Calculated properties

BaCu3Se3 (Immm), temperature: 300, grain: 50 by Boltzmann equation in the hybrid HSE06 -> mean width of the phonons, as a share of their frequency, at 300 K by the Boltzmann equation in HSE06 6.74 %